| crystal | symmetry | system | lab value | method | remark | computed energy band gap [eV] |
|---|---|---|---|---|---|---|
| DyTmCu2O4 | #164 | - | - | r²SCAN | 4f levels left out | 2.93 |
| Hg2SSe | #26 | - | - | PBEsol | - | 0.00 |
| Li4PdIrO6 | C2 | - | - | HSE06 | - | 1.52 |
| Mg4NiO5 | #12 | - | - | GW (G0W0@r2SCAN) | - | 5.76 |
| In2HfI6 | R-3 | - | - | HSE06 | - | 2.47 |
| zinc germanium phosphide | #21 | - | ZnGeP2 (chalcopyrite, I-42d): band gap 2.2 eV (298 K) | HSE06 | - | 0.92 |
| MgZnS2 | #26 | - | - | PBEsol | - | 2.62 |
| ScMgAu2 | #123 | - | - | HSE06 | - | 0.00 |
| Fe2TaS3 | #11 | - | - | HSE06 | - | 0.00 |
| MgHg2ZnSe4 | #42 | - | - | r2SCANh | - | 1.29 |
| KMnTeO6 | P312 | - | - | HSE06 | - | 1.20 |
| C10H18Br2N4S2Sn | P-1 | - | - | HSE12 | - | 4.89 |
| K3AuSe2 | #167 | - | - | SOGGA11 | - | 3.20 |
| NiPd4Se | #12 | - | - | HSE06 | - | 0.00 |
| In3Al4P4As3 | R3m | on the lattice of In3Al4P4Sb3 | - | HSE12 | - | 1.17 |
| BaAu2InS4 | #23 | - | - | PBEsol | - | 0.00 |